{"compound": "4H-silicon carbide", "system": "Cr_Si", "method": "r²SCAN, against HSE06's band edges", "defect's donor level, below the conduction-band bottom [eV]": 2.64, "defect's deepest level, from the nearer band edge [eV]": 0.50, "defect's acceptor level, above the valence-band top [eV]": 2.68}
{"compound": "BeCdGe2As4", "space_group": "I-4", "system": "interstitial Be", "method": "r²SCAN, against HSE06's band edges", "defect's donor level, below the conduction-band bottom [eV]": 0.38, "defect's deepest level, from the nearer band edge [eV]": 0.38}
{"compound": "Ti₃La₄O₁₂", "space_group": "#148", "system": "Sᵢ", "method": "r²SCAN, against HSE06's band edges", "defect's donor level, below the conduction-band bottom [eV]": 1.78, "defect's acceptor level, above the valence-band top [eV]": 3.29, "defect's deepest level, from the nearer band edge [eV]": 2.23}
{"compound": "Sn(SCN)F", "space_group": "Pnma", "system": "interstitial Li", "method": "r²SCAN+rVV10, against HSE06's band edges", "defect's donor level, below the conduction-band bottom [eV]": 1.00, "defect's deepest level, from the nearer band edge [eV]": 1.00}
{"compound": "GaRbS₂", "space_group": "#15", "system": "P_S", "method": "r²SCAN, against HSE06's band edges", "defect's donor level, below the conduction-band bottom [eV]": 3.02, "defect's acceptor level, above the valence-band top [eV]": 1.87, "defect's deepest level, from the nearer band edge [eV]": 1.87, "defect's classical barrier to capture [eV]": 0.90}
{"compound": "zinc-blende CdS", "space_group": "F-43m", "system": "interstitial O", "method": "r²SCAN, against HSE06's band edges", "defect's donor level, below the conduction-band bottom [eV]": 1.41, "defect's acceptor level, above the valence-band top [eV]": 2.00, "defect's deepest level, from the nearer band edge [eV]": 0.70}